First-principles data

r2SCAN predicts that Fe4Ni15Cu (P4/mmm) has a Fe-3d N(EF) per eV per Fe atom of 0.28, a Ni-3d N(EF) per eV per Ni atom of 0.59 and a Cu-3d N(EF) per eV per Cu atom of 0.32.